DFT results

We ran AMSET without the carriers' screening of phonons (r²SCAN's bands fitted to HSE06's, with spin-orbit coupling) on tetragonal zinc carbodiimide (ZnCN2) [#122] and found that its POP share of the total hole scattering rate at 600 K (pure crystal) is 93 %, its best-to-worst-axis S²σ ratio at 600 K from AMSET, at the hole concentration that maximises the best-axis S²σ is 4.3, its (S²σ)_max for hole doping along the highest-PF axis (AMSET, T = 600 K) is 12.1 μW/(cm K²), its electrical conductivity σ computed with AMSET for 10¹⁹ cm⁻³ hole doping at 600 K is 2 S/cm and its μ_p from AMSET at 600 K and 10¹⁹ holes/cm³ is 1 cm² V⁻¹ s⁻¹.
When orthorhombic Ca5Sb2Te2 [#64] is calculated with AMSET without the carriers' screening of phonons (r²SCAN's bands fitted to HSE06's, with spin-orbit coupling), the POP share of the total hole scattering rate at 600 K (pure crystal) is 98 %, the best-to-worst-axis S²σ ratio at 600 K from AMSET, at the hole concentration that maximises the best-axis S²σ is 7.5, the (S²σ)_max for hole doping along the highest-PF axis (AMSET, T = 600 K) is 5.3 μW/(cm K²), the electrical conductivity σ computed with AMSET for 10¹⁹ cm⁻³ hole doping at 600 K is 49 S/cm and the μ_p from AMSET at 600 K and 10¹⁹ holes/cm³ is 30 cm² V⁻¹ s⁻¹.
We ran AMSET without the carriers' screening of phonons (r²SCAN's bands fitted to HSE06's, with spin-orbit coupling) on β-NaFeO2-type lithium gallium disulfide and found that its POP share of the total hole scattering rate at 600 K (pure crystal) is 94 %, its best-to-worst-axis S²σ ratio at 600 K from AMSET, at the hole concentration that maximises the best-axis S²σ is 1.6, its (S²σ)_max for hole doping along the highest-PF axis (AMSET, T = 600 K) is 5.8 μW/(cm K²), its electrical conductivity σ computed with AMSET for 10¹⁹ cm⁻³ hole doping at 600 K is 6 S/cm and its μ_p from AMSET at 600 K and 10¹⁹ holes/cm³ is 4 cm² V⁻¹ s⁻¹.